DFT results

CsPdH3 (P63/mmc) / r²SCAN / hyperbolic bandwidth: 2.51 eV / avg. Im ε_inter for λ from 800 to 2500 nm: 3.6
gold copper germanide Au2CuGe (P4/mmm) / r²SCAN / hyperbolic bandwidth: 0.00 eV / avg. Im ε_inter for λ from 800 to 2500 nm: 42
Zr4CON2 (P2/m) / r²SCAN / hyperbolic bandwidth: 0.00 eV / avg. Im ε_inter for λ from 800 to 2500 nm: 32
yttrium germanide YGe2 (Cmmm) / r²SCAN / hyperbolic bandwidth: 0.00 eV / avg. Im ε_inter for λ from 800 to 2500 nm: 27
La-Sc-Pd compound LaSc4Pd5 (P4/mmm) / r²SCAN / hyperbolic bandwidth: 0.00 eV / avg. Im ε_inter for λ from 800 to 2500 nm: 32
Y-Ni-Al compound Y6Ni2Al (Immm) / r²SCAN / hyperbolic bandwidth: 0.00 eV / avg. Im ε_inter for λ from 800 to 2500 nm: 38
Cu5ZnAl (Cmcm) / r²SCAN / hyperbolic bandwidth: 0.00 eV / avg. Im ε_inter for λ from 800 to 2500 nm: 41
neodymium copper silicide NdCuSi (P6_3/mmc) / r²SCAN / hyperbolic bandwidth: 0.00 eV / avg. Im ε_inter for λ from 800 to 2500 nm: 31